DFT results

## MgMo2O4 (magnesium molybdenum oxide) [Fd-3m, #227], start: r²SCAN
G0W0 from r²SCAN results
band gap by G0W0 from r2SCAN: 2.29 eV
least direct gap within one spin by G0W0 from r2SCAN: 2.29 eV
splitting of the conduction edge between the spins by G0W0 from r2SCAN: 0.00 eV
splitting of the valence edge between the spins by G0W0 from r2SCAN: 0.00 eV